{"formula": "PtRh", "sg": "P-3m1", "xc": "GGA-PBEsol", "min. optical phonon freq. at Γ (imag. as negative) [cm⁻¹]": 44.68, "phonon resistivity ρph perpendicular to c at T = 300 K [μΩ cm]": 12.79, "phonon-limited resistivity along the c axis at 300 K [μΩ cm]": 15.65, "electron-phonon interaction constant lambda": 0.548, "electron MFP at 300 K [nm]": 3.981}